Within PBEsol, BiGeSe2Y4 (space group Imma, no. 74) is found to have a volume of the unit cell of 812.6 Å³ and a number of atoms in the cell of 32. Within MACE-MPA-0 (machine-learned potential), B1 NpS is found to have a volume of the conventional unit cell (Z = 4) of 167.2 Å³. Na2Nb3O6 (space group P-62m, no. 189) was studied in r2SCAN, where its cell volume V (11 atoms) equals 132.4 Å³ and its volume per atom equals 12.04 Å³. AlGa2P3 (space group P-3m1, no. 164) was studied in PBE, where its volume of the unit cell equals 101.6 Å³ and its number of formula units Z equals 1. Within r2SCAN+D3(BJ), 3R-MoS2 (space group R3m, no. 160) is found to have a cell volume (hexagonal axes) of 160.3 Å³ and a number of atoms in the cell of 9. SiSn (space group F-43m, no. 216) was studied in PBE, where its cell volume V equals 223.5 Å³, its number of formula units Z equals 4 and its volume per atom equals 27.93 Å³. Within PBE+D3(BJ), Sc2SeTe (space group P3m1, no. 156) is found to have a unit cell volume of 286.3 Å³, a number of formula units Z of 3 and a volume per atom of 23.86 Å³. FeNi5Ga2 (space group I4/mmm) was studied in r2SCAN, where its unit cell volume (16 atoms) equals 182.1 Å³. Bi6NaZn (space group P2_1/m, no. 11) was studied in r2SCAN+rVV10, where its cell volume V (16 atoms) equals 494.7 Å³. Within PBEsol, BiLuZr (space group P4/nmm, no. 129) is found to have a volume of the unit cell (6 atoms) of 149.0 Å³. Within r2SCAN+U+rVV10, Bi2NiO5 (space group P-1) is found to have a unit cell volume (Z = 8) of 810.9 Å³ and a volume per atom of 12.67 Å³. Within r2SCAN, Ag3PS4 (space group Pmn21) is found to have a conventional cell volume (16 atoms) of 340.9 Å³. AlGaN2 (space group P3m1, no. 156) was studied in r2SCAN, where its cell volume V equals 43.64 Å³, its number of formula units Z equals 1 and its volume per atom equals 10.91 Å³. Within r2SCAN+rVV10, Tl2BeGeTe4 (space group I-42m) is found to have a unit cell volume of 471.8 Å³ and a number of formula units Z of 2. Within r2SCAN+rVV10, AlC2N4Na (space group Pnma, no. 62) is found to have a cell volume V of 433.3 Å³ and a number of atoms in the cell of 32. Au3Sn (space group Fm-3m, no. 225) was studied in HSE06, where its cell volume equals 306.9 Å³ and its number of atoms in the cell equals 16. C3Ge2PbSi4 (space group P3m1, no. 156) was studied in LDA, where its unit-cell volume (10 atoms) equals 144.0 Å³. O7SiV2 (space group P4_2/m, no. 84) was studied in r2SCAN+U, where its unit-cell volume (Z = 2) equals 552.4 Å³. Within HSE06, BeMgP4Sn2 (space group I-4, no. 82) is found to have a unit cell volume of 355.0 Å³ and a number of formula units Z of 2. Within PET-MAD-S 1.6 (machine-learned potential), GaInS2 (space group R-3m) is found to have a unit cell volume (hexagonal axes, 12 atoms) of 248.2 Å³ and a volume per atom of 20.69 Å³. Within PBEsol+D3(BJ), AsBrZn2 (space group R3m, no. 160) is found to have a unit cell volume (hexagonal axes) of 285.9 Å³ and a number of formula units Z of 3. Within r2SCAN+SOC, STi2Zr (space group Cmcm, no. 63) is found to have a cell volume V (16 atoms) of 261.9 Å³. PtV2 (space group Fmmm, no. 69) was studied in PET-OMat-S (machine-learned potential), where its volume of the unit cell (12 atoms) equals 170.1 Å³. Within PET-OMat-S (machine-learned potential), Fe2MnPd8Pt (space group Pmm2, no. 25) is found to have a unit cell volume (12 atoms) of 177.9 Å³. Rh2Sn (space group Pnma, no. 62) was studied in r2SCAN, where its cell volume equals 188.8 Å³ and its number of atoms in the cell equals 12. Ti2Zn (space group P6_3/mmc, no. 194) was studied in PBEsol, where its cell volume equals 93.22 Å³ and its number of formula units Z equals 2. TiPd2 (space group I4/mmm) was studied in LDA, where its volume of the conventional unit cell (Z = 2) equals 87.10 Å³. Within optB88-vdW, CuInSe2 (space group C2, no. 5) is found to have a unit cell volume (Z = 2) of 195.6 Å³. Br2Zr (space group P6_3/mmc, no. 194) was studied in r2SCAN, where its unit cell volume equals 157.0 Å³ and its number of formula units Z equals 2. Within PBEsol, CsO6Re2 (space group Fd-3m, no. 227) is found to have a cell volume V of 1083 Å³ and a number of formula units Z of 8. Cu2GdI5 (space group I4/m, no. 87) was studied in r2SCAN, where its unit-cell volume equals 562.2 Å³ and its number of formula units Z equals 2. Within PET-OMAD-S (machine-learned potential), MgAg2GeTe4 (space group Ama2) is found to have a conventional cell volume (32 atoms) of 998.4 Å³.